{"formula": "lithium iron telluride LiFeTe₂", "sg": "I-42d", "xc": "r2SCAN+rVV10", "cell volume (16 atoms) [Å³]": 460.6, "volume per atom [Å³]": 28.79}
{"formula": "barium cerium iron oxide BaCeFe₂O₆", "sg": "P4/mmm", "xc": "DFT-r2SCAN", "remark": "doubtful", "unit cell volume (Z = 1) [Å³]": 118.8}
{"formula": "Co-Ga compound CoGa₂", "sg": "P4/mmm", "xc": "DFT-r2SCAN", "volume of the conventional unit cell (Z = 1) [Å³]": 43.83}
{"formula": "CaS₂O₃·6H₂O", "sg": "P-1", "xc": "r2SCAN+rVV10", "unit cell volume [Å³]": 436.3, "number of formula units Z": 2, "volume per atom [Å³]": 9.090}
{"formula": "ordered KTa₀.₅Nb₀.₅O₃", "sg": "R3", "xc": "DFT-r2SCAN", "unit cell volume (hexagonal axes) [Å³]": 456.0, "number of atoms in the cell": 30}
{"formula": "V-Mo-Ir compound V₂MoIr", "sg": "Fm-3m", "xc": "optB86b-vdW", "volume of the conventional unit cell [Å³]": 222.0, "number of atoms in the cell": 16}
{"formula": "ordered NiIn₀.₂Al₀.₈", "sg": "P4/mmm", "xc": "DFT-r2SCAN", "cell volume [Å³]": 124.1, "number of atoms in the cell": 10}
{"formula": "WB2", "sg": "R-3m", "xc": "DFT-r2SCAN", "conventional cell volume (hexagonal axes) [Å³]": 164.3, "number of atoms in the cell": 18}
{"formula": "CaYSi2", "sg": "Amm2", "xc": "PET-OMAD-S (machine-learned potential)", "volume of the unit cell (8 atoms) [Å³]": 173.9, "volume per atom [Å³]": 21.73}
{"formula": "NiGe2O5", "sg": "Cm", "xc": "r2SCAN+U", "volume of the conventional unit cell [Å³]": 337.0, "number of formula units Z": 4}
{"formula": "Er2S3", "sg": "Pnma", "xc": "DFT-r2SCAN", "unit-cell volume (Z = 4) [Å³]": 417.2, "volume per atom [Å³]": 20.86}
{"formula": "strontium manganese antimonide SrMn₂Sb₂", "sg": "P-3m1", "xc": "DFT-HSE06", "remark": "not the ground state; doubtful: it relaxed to a cell whose proportions differ from the given one's by over 8%", "cell volume (Z = 1) [Å³]": 147.9}
{"formula": "Ru-Pt compound RuPt", "sg": "P4/mmm", "xc": "DFT-PBEsol", "cell volume V (Z = 1) [Å³]": 28.28, "volume per atom [Å³]": 14.14}
{"formula": "beta-ThSi₂", "xc": "r2SCAN+rVV10", "cell volume V (3 atoms) [Å³]": 60.81}
{"formula": "Bi7Sb", "sg": "R3m", "xc": "r2SCAN+D4", "unit cell volume (hexagonal axes) [Å³]": 852.5, "number of formula units Z": 3, "volume per atom [Å³]": 35.52}
{"formula": "Na₂Zr₆Ta₃C₆O₆", "sg": "C2/m", "xc": "DFT-r2SCAN", "unit cell volume (Z = 2) [Å³]": 586.0}